First-principles data

Calculations on ordered Al0.25In0.75Te (I422, no. 97) with DFT (LDA) yield a highest zone-centre vibration of the computed cell of 185.3 cm⁻¹.
Calculations on PdAuIn2 (Immm, no. 71) with PET-OMat-S (machine-learned potential) yield a highest zone-centre vibration of the computed cell of 138.8 cm⁻¹.
With hybrid DFT (HSE06), we obtain for Li2SnPbSe3 (Cm, no. 8) a highest zone-centre vibration of the computed cell of 371.3 cm⁻¹ and an energy of mixing from Li2Sn2Se3 and Li2Pb2Se3 in the C2/m structure of -0.571 meV/atom.
With hybrid DFT (HSE06), we obtain for tetragonal WO3 (P4/ncc) (+2% biaxial strain in the (001) plane) a highest zone-centre vibration of the computed cell of 1087 cm⁻¹, an energy relative to the unstrained cell of 9.928 meV/atom and a mean in-plane stress, positive in tension of 7.329 GPa.